Computed values

At the PET-MAD-S 1.6 (machine-learned potential) level, ZrTa2C (space group C2/m) shows a conventional cell volume of 130.7 Å³ and a number of atoms in the cell of 8. At the PBEsol0 level, ZnAlAsO (space group Pca21) shows a unit cell volume of 256.3 Å³ and a number of formula units Z of 4. According to DFT-LDA, PtPd2Cu (space group Cmmm) has a unit cell volume (Z = 2) of 109.2 Å³. At the r2SCAN meta-GGA level, InAlSe2 (space group Pnma) shows a conventional cell volume of 451.9 Å³ and a number of formula units Z of 4. According to r2SCAN meta-GGA, SrLaMgRuO6 (space group P21/m) has a conventional cell volume of 244.6 Å³, a number of atoms in the cell of 20 and a volume per atom of 12.23 Å³. According to rMS-RPBEl, BaMoS3 (space group Pm-3m) has a unit cell volume of 111.6 Å³ and a number of atoms in the cell of 5. At the r2SCAN meta-GGA level, Pb2HgSTe2 (space group I4/mmm) shows a unit cell volume (12 atoms) of 388.3 Å³. According to r2SCAN+rVV10, Li2Bi (space group Cmcm) has a conventional cell volume (Z = 8) of 512.2 Å³. At the HSE06 hybrid DFT level, Ge (space group P43212) shows a unit cell volume (12 atoms) of 249.1 Å³. According to HSE03, Ti2MoC2Si (space group P3m1) has a cell volume of 141.1 Å³ and a number of atoms in the cell of 12. According to r2SCAN meta-GGA, Zr2NbO2N3 (space group Cmc21) has a unit cell volume (Z = 4) of 441.0 Å³. According to r2SCAN meta-GGA, La3Ag2In2 (space group C2/m) has a unit cell volume (Z = 2) of 415.1 Å³ and a volume per atom of 29.65 Å³. According to DFT-LDA, Sn3Si5 (space group C2/c) has a volume of the conventional unit cell of 769.8 Å³ and a number of formula units Z of 4. At the HSEsol level, CuCdBS3 (space group Cc) shows a unit cell volume (24 atoms) of 403.9 Å³. According to DFT (PBEsol), CsZnSiTe3 (space group C2/m) has a cell volume (24 atoms) of 802.6 Å³ and a volume per atom of 33.44 Å³. According to HSE06 hybrid DFT, V8Ge (space group I4/mmm) has a volume of the unit cell (18 atoms) of 237.5 Å³. At the DFT (PBEsol) level, HfW3C2N2 (space group C2/m) shows a unit cell volume of 169.4 Å³, a number of formula units Z of 2 and a volume per atom of 10.59 Å³. According to r2SCAN meta-GGA, CsAlGeSi4 (space group I-4m2) has a volume of the unit cell of 336.4 Å³ and a number of formula units Z of 2. According to DFT (PBEsol), TiAl (space group C2/m) has a unit cell volume of 126.8 Å³ and a number of atoms in the cell of 8. At the r2SCAN meta-GGA level, GaV3O9 (space group C2/c) shows a volume of the conventional unit cell (52 atoms) of 779.5 Å³ and a volume per atom of 14.99 Å³. According to SevenNet-l3i5 (machine-learned potential), Ag3VSe4 (space group Ima2) has a cell volume of 809.4 Å³ and a number of atoms in the cell of 32. According to DFT (PBEsol), VRh3Ga2 (space group P4/mmm) has a conventional cell volume of 80.07 Å³ and a number of formula units Z of 1. According to GFN1-xTB (tight binding), Ga2AlInAs3Sb (space group Pmm2) has a volume of the conventional unit cell of 197.0 Å³ and a number of formula units Z of 1. At the PET-OMat-S (machine-learned potential) level, FeRh5Ni2 (space group I4/mmm) shows a cell volume V (16 atoms) of 205.6 Å³ and a volume per atom of 12.85 Å³. According to PET-OMat-S (machine-learned potential), Ta4Co6RuCu (space group Cm) has a cell volume V of 316.2 Å³ and a number of atoms in the cell of 24. At the DFT (PBEsol) level, Sc4AlInN6 (space group C2/m) shows a unit cell volume of 263.5 Å³ and a number of atoms in the cell of 24. According to r2SCAN+rVV10, Li3CuTe2 (space group P-4m2) has a volume of the conventional unit cell (Z = 1) of 126.3 Å³. According to PET-OMAD-S+D3(BJ) (machine-learned potential), InGa3TeSeS2 (space group P3m1) has a unit cell volume of 189.8 Å³ and a number of formula units Z of 1. At the HSE06 hybrid DFT level, NaNbS2 (space group P63/mmc) shows a unit cell volume of 141.0 Å³ and a number of atoms in the cell of 8. According to r2SCAN+rVV10, Sn2O3 (ditin trioxide) (space group R-3) has a volume of the unit cell (hexagonal axes) of 503.7 Å³, a number of formula units Z of 6 and a volume per atom of 16.79 Å³. According to DFT-LDA, Ag (space group Im-3m) has a volume of the conventional unit cell (2 atoms) of 32.33 Å³ and a volume per atom of 16.17 Å³. According to rSCAN, AlBN2 (space group P-4m2) has a unit cell volume (Z = 2) of 63.81 Å³.